Y4Rh2Ag (space group R-3m) by r²SCAN -> imaginary part of the dielectric constant due to interband transitions at 0.5 eV 45, imaginary part of the dielectric constant due to interband transitions at 0.75 eV 29, imaginary part of the dielectric constant due to interband transitions at 1 eV 23, imaginary part of the dielectric constant due to interband transitions at 1.25 eV 20, imaginary part of the dielectric constant due to interband transitions at 1.5 eV 18, imaginary part of the dielectric constant due to interband transitions at 2 eV 11
Na2Li2ZnTeO6 (space group Fddd), ion: O, by: vacancy, directions: 1 by a learned potential (on structures that it relaxed and DFT didn't) -> O vacancy migration barrier along the lowest-energy path (machine-learning potential) 2.55 eV
magnesium tetraboride (MgB4) (space group No. 62) by r2SCAN + SOC (remark: The undoped crystal's own electrons and holes change the coefficient by 10 μV/K or more up to 10¹⁸ per cm³ at 600 K and up to 10¹⁹ at 900 K, and the second set's often at heavier doping and lower temperature too. Those values hang on the gap, and on giving electrons and holes the same relaxation time. r2SCAN usually makes a gap too narrow. HSE06 gives these bands a gap of 0.67 eV) -> ratio of c-axis electrical conductivity to relaxation time at room temperature without doping 0.00038 ×10¹⁸ per Ω m s, ratio of c-axis electrical conductivity to relaxation time at 600 K without doping 0.070 ×10¹⁸ per Ω m s, ratio of c-axis electrical conductivity to relaxation time at 900 K without doping 0.49 ×10¹⁸ per Ω m s
Pd5HgP (space group No. 123) by r²SCAN -> dNN(Pd–P) 2.41 Å, dNN(Pd–Hg) 2.79 Å
aluminum orthoarsenate (AlAsO4) (space group No. 82) by r²SCAN -> ρ_calc 2.82 g/cc, energy above the convex hull of competing phases 12 meV atom⁻¹, energy of cohesion 5.10 eV/atom; vs expt.: AlAsO4 (trigonal, P3121): density 3.359 g/cm³
Sr2ZnSbP (space group No. 36), holes in the valence band by r2SCAN + SOC (remark: The undoped crystal's own electrons and holes change the coefficient by 10 μV/K or more up to 10¹⁸ per cm³ at 600 K and up to 10¹⁹ at 900 K, and the second set's often at heavier doping and lower temperature too. Those values hang on the gap, and on giving electrons and holes the same relaxation time. r2SCAN usually makes a gap too narrow. HSE06 gives these bands a gap of 0.62 eV) -> Seebeck coefficient α for a doping density of 1e+18/cm³ at 600 K 250 uV/K, Seebeck coefficient α for a doping density of 1e+19/cm³ at 600 K 245 uV/K, Seebeck coefficient α for a doping density of 1e+20/cm³ at 600 K 96 uV/K
C6H8CaO7 (space group C2/m) by r2SCAN+rVV10 -> dNN(H–O) 0.97 Å, dNN(H–C) 1.08 Å, dNN(C–O) 1.26 Å, dNN(Ca–O) 2.36 Å
CuSn2 (space group No. 225) by HISS -> mean atomic volume 22 Å³ per atom
SrCoPuO6 (space group No. 163) by r2SCAN+U -> principal component of the electric field gradient at the strontium site -7.45 ×10²¹ V/m², Sr quadrupolar asymmetry parameter ηQ 0.00, magnitude of e²qQ/h at the Sr site 55.0 MHz, frequency of the uppermost Sr NQR line 9.16 MHz, principal component of the electric field gradient at the cobalt site -1.59 ×10²¹ V/m², Co quadrupolar asymmetry parameter ηQ 0.00
germanium disulphide (GeS2) (space group No. 72) by r2SCAN+rVV10 -> mean Bader charge on germanium atoms 1.44 e, mean Bader charge on sulfur atoms -0.72 e
Sc3Co6ZnIn2 (space group No. 12) by HSE -> density of states within about 0.4 eV of the Fermi energy 0.292 states/eV per atom
Y6ScAlN8 (space group No. 10) by r2SCAN+D3(BJ)-ATM -> computed largest gap near EF 0.582 eV, computed gap between the highest occupied and lowest unoccupied levels 0.582 eV